Calculated properties

Compound; Symmetry; Theory; Result
Na3H2F; Immm, orthorhombic; r2SCAN; "unit cell volume 157.3 Å³; number of atoms in the cell 12"
Ga3In2N5; I-4m2, tetragonal; r2SCAN+D4; "unit cell volume 256.7 Å³; number of formula units Z 2"
GaCr5Se8; C2/m; r2SCAN; "unit cell volume 600.3 Å³; number of formula units Z 2"
MnVSr2O6; P4/mmm, tetragonal; PBEsol; unit cell volume (10 atoms) 110.3 Å³
Rb3SbAt; C2/m, monoclinic; r2SCAN+rVV10; "unit cell volume 961.2 Å³; number of atoms in the cell 20; volume per atom 48.06 Å³"
AlNi2Cr; Fm-3m, cubic; PET-OMat-S (machine-learned potential); "unit cell volume 192.5 Å³; number of atoms in the cell 16; volume per atom 12.03 Å³"
Nb2C; Pnma; optB88-vdW; unit cell volume (12 atoms) 169.6 Å³
B1 lead monotelluride; -; PET-OMat-S (machine-learned potential); "unit cell volume 283.9 Å³; number of atoms in the cell 8"
CdGaAlS4; P222; HSEsol; unit cell volume (Z = 1) 154.2 Å³
PtNi2Mg4O8; C2/m, monoclinic; r2SCAN+U; unit cell volume (30 atoms) 300.9 Å³
SnPbLi2S2Se2; P-421m, tetragonal; PET-OMat-S (machine-learned potential); "unit cell volume 417.6 Å³; number of formula units Z 2; volume per atom 26.10 Å³"
CrHfF6; I4/mmm; PBEsol; "unit cell volume 271.3 Å³; number of formula units Z 2; volume per atom 16.96 Å³"
CuS2 (copper disulphide); Pnnm, orthorhombic; SevenNet-0 (machine-learned potential); unit cell volume (Z = 2) 98.88 Å³
Ti7NbS8; P-6m2; GFN1-xTB (tight binding); unit cell volume (Z = 1) 237.6 Å³
Pb4SbSe2Br; I4/mmm, tetragonal; r2SCAN; unit cell volume (16 atoms) 505.6 Å³
CaC2 (calcium dicarbide); I4/mmm, tetragonal; optB88-vdW; unit cell volume (6 atoms) 94.84 Å³
MoW3Se8; Pmm2, orthorhombic; PBE+D3(BJ); "unit cell volume 237.3 Å³; number of atoms in the cell 12; volume per atom 19.78 Å³"
Lu2BeTiO6; Pc; r2SCANh; "unit cell volume 206.4 Å³; number of atoms in the cell 20; volume per atom 10.32 Å³"
SbBN2; P-6m2; rev-vdW-DF2; unit cell volume (12 atoms) 178.0 Å³
Au2AgSb; P4/mmm; SevenNet-l3i5 (machine-learned potential); "unit cell volume (4 atoms) 92.09 Å³; volume per atom 23.02 Å³"
Mn5Cd8I26; P-1, triclinic; r2SCAN+rVV10; "unit cell volume 1420 Å³; number of formula units Z 1"
Ca4Ba2SeTe5; C2/m, monoclinic; HSE06; "unit cell volume (Z = 2) 841.2 Å³; volume per atom 35.05 Å³"
GaCuCa4; I422, tetragonal; r2SCAN; unit cell volume (12 atoms) 357.7 Å³
InSbTe2; R3m, rhombohedral; PBEsol; "unit cell volume (hexagonal axes, Z = 3) 374.2 Å³; volume per atom 31.19 Å³"